Simulation summary

| crystal | space group | functional | result |
|---|---|---|---|
| LiDyO2 | Pnma | r²SCAN | C11 233 GPa; C12 74.4 GPa; C13 95.3 GPa; C22 248 GPa; C23 70.8 GPa; C33 208 GPa |
| PaNBr | R-3m | r²SCAN+rVV10 | N-site Vzz -0.38 ×10²¹ V/m²; electric field gradient asymmetry η at the nitrogen nucleus 0.00; absolute value of the nuclear quadrupole coupling constant of nitrogen 0.187 MHz; highest nuclear quadrupole resonance frequency of nitrogen 0.140 MHz; Br-site Vzz 3.30 ×10²¹ V/m²; electric field gradient asymmetry η at the bromine nucleus 0.00 |